According to GFN1-xTB (tight binding), RuCu8 (space group I4/mmm) has a unit cell volume (Z = 2) of 252.1 Å³.

According to r²SCAN+rVV10, LaRuSi (space group P4/nmm) has a unit-cell volume (6 atoms) of 127.5 Å³ and a volume per atom of 21.25 Å³.

At the MACE-MPA-0 (machine-learned potential) level, orthorhombic CuSO4 (space group Cmcm) shows a unit cell volume (24 atoms) of 285.5 Å³.

According to PET-OMAD-S+D3(BJ) (machine-learned potential), trigonal Cd4S3Se (space group P3m1) has a cell volume of 198.4 Å³ and a number of formula units Z of 1.

At the PET-OMat-S (machine-learned potential) level, tetragonal LiMnBr4 (space group I-4) shows a unit-cell volume (Z = 2) of 415.7 Å³.

According to optB86b-vdW, cubic perovskite YAlO3 has a unit-cell volume (Z = 1) of 50.30 Å³ and a volume per atom of 10.06 Å³.

At the PET-OMAD-S (machine-learned potential) level, orthorhombic Bi4S3Se3 (space group Pmc21) shows a unit cell volume of 514.4 Å³ and a number of formula units Z of 2.

At the PBE level, LuOs2 (space group Fd-3m) shows a volume of the unit cell (24 atoms) of 422.9 Å³.